Simulation summary

- Ca2LaBiO6 (R-3, #148): r²SCAN+rVV10 unit cell volume (hexagonal axes) 457.5 Å³, number of atoms in the cell 30, volume per atom 15.25 Å³
- indium gallium zinc oxide (InGaZnO4) (R3m, #160): PET-OMat-S (machine-learned potential) unit cell volume (hexagonal axes, Z = 3) 255.7 Å³